Computed values

Calculations on Mo2Al (P-3m1) with r2SCAN yield a unit-cell volume of 45.96 Å³, a number of formula units Z of 1 and a volume per atom of 15.32 Å³.
Calculations on trigonal Mg$_2$Br$_3$I (P3m1) with PBE+D3(BJ) yield a unit-cell volume of 168.6 Å³ and a number of formula units Z of 1.